DFT results

Calculations on positive charge carriers (holes) in LaPdP (space group P63/mmc, no. 194) with r2SCAN with spin–orbit coupling (remark: The undoped crystal's own electrons and holes change the coefficient by 10 μV/K or more up to 10²⁰ per cm³ at 300 K, up to 10²¹ at 600 K and up to 10²¹ at 900 K, and the second set's often at heavier doping and lower temperature too. Those values, of which some even have their sign reversed, hang on the overlap, and on giving electrons and holes the same relaxation time. r2SCAN can close a real gap. HSE06 gives these bands no gap) yield a peak relaxation-time-normalized power factor at 300 K of 0.67 ×10¹⁰ W/(m K² s), a peak relaxation-time-normalized power factor at 600 K of 2.0 ×10¹⁰ W/(m K² s) and a peak relaxation-time-normalized power factor at 900 K of 3.3 ×10¹⁰ W/(m K² s).
Calculations on CB electrons in silver(I) arsenate (Ag3AsO4) (space group C2/c, no. 15) with r2SCAN with spin–orbit coupling (remark: The undoped crystal's own electrons and holes change the coefficient by 10 μV/K or more up to 10¹⁹ per cm³ at 600 K and up to 10¹⁹ at 900 K, and the second set's often at heavier doping and lower temperature too. Those values hang on the gap, and on giving electrons and holes the same relaxation time. r2SCAN usually makes a gap too narrow. HSE06 gives these bands a gap of 1.28 eV) yield a peak relaxation-time-normalized power factor at 300 K of 3.5 ×10¹⁰ W/(m K² s), a peak relaxation-time-normalized power factor at 600 K of 9.4 ×10¹⁰ W/(m K² s) and a peak relaxation-time-normalized power factor at 900 K of 17 ×10¹⁰ W/(m K² s).